Compound	Symmetry	Functional	Remark	Result
BaPdGa2Ge	I4mm	r2SCAN	-	energy above hull (E_hull) 19 meV atom⁻¹; atomisation energy per atom 3.77 eV atom⁻¹; D(EF) 0.40 per eV per atom; bare Sommerfeld coefficient 4.75 mJ/(mol K²); density 6.93 g/cc
corundum-type lutetium sulfide (Lu2S3)	-	r2SCAN	-	CV,m at 50 K 36.0 J/(mol K); CV,m at 100 K 73.5 J/(mol K); CV,m at 200 K 106.0 J/(mol K); CV,m at 298 K 115.5 J/(mol K); CV,m at 600 K 122.5 J/(mol K); CV,m at 1000 K 124.0 J/(mol K)
amorphous In12As26Te62 (at.%)	-	r2SCAN+rVV10	a learned potential made the glass	phonon entropy at 300 K 5.75 k_B per atom; zero-point vibrational energy (ZPVE) 19.6 meV atom⁻¹
Ca2CoPdN	P4/mmm	r2SCAN	-	energy above hull (E_hull) 42 meV atom⁻¹; atomisation energy per atom 4.22 eV atom⁻¹; D(EF) 0.08 per eV per atom; bare Sommerfeld coefficient 0.95 mJ/(mol K²); density 4.89 g/cc
BaCaSn6	P-6m2	r2SCAN	-	energy above hull (E_hull) 97 meV atom⁻¹; atomisation energy per atom 3.33 eV atom⁻¹; D(EF) 0.38 per eV per atom; bare Sommerfeld coefficient 7.12 mJ/(mol K²); density 6.16 g/cc; heat of formation with spin-orbit effects included -0.369 eV atom⁻¹
Cu15ZnAl4	P4/mmm	r2SCAN	-	energy above hull (E_hull) 8 meV atom⁻¹; atomisation energy per atom 3.88 eV atom⁻¹; D(EF) 0.28 per eV per atom; bare Sommerfeld coefficient 13.4 mJ/(mol K²); density 7.77 g/cc
Hf4N	Pm-3m	r2SCAN	-	min. optical phonon freq. at Γ (imag. as negative) 108.7 1/cm; mean coefficient of linear thermal expansion at T = 300 K 6.079 ×10⁻⁶ K⁻¹; overall Grueneisen parameter (T = 300 K) 1.337; isobaric heat capacity Cp at T = 300 K 116.40 J/(mol K); absolute entropy at 298.15 K 174.50 J/(mol K)
Y2CoGa3	Cm	PBEsol+DMFT	-	Sommerfeld parameter γ 13.734 mJ/(mol K²)
SrBi2O6	P-31m	r2SCAN	-	min. optical phonon freq. at Γ (imag. as negative) 83.37 1/cm; mean coefficient of linear thermal expansion at T = 300 K 6.613 ×10⁻⁶ K⁻¹; overall Grueneisen parameter (T = 300 K) 0.706; isobaric heat capacity Cp at T = 300 K 180.99 J/(mol K); absolute entropy at 298.15 K 212.85 J/(mol K)
Pd-substituted Cu2Al3 (2 of 8 Cu sites)	-	r2SCAN	-	relative volume of formation 3.06 %; heat of formation -0.362 eV/atom; decomposition energy (compound minus competing phases) -0.015 eV/atom
Ir4CoAl5	P4/mmm	PBEsol+DMFT	-	Sommerfeld parameter γ 7.29 mJ/(mol K²)
Zr6Pt7Al16	Fm-3m	r2SCAN	-	CV,m at 50 K 148 J/(mol K); CV,m at 100 K 362 J/(mol K); CV,m at 200 K 574 J/(mol K); CV,m at 298 K 647 J/(mol K); CV,m at 600 K 702 J/(mol K); CV,m at 1000 K 716 J/(mol K)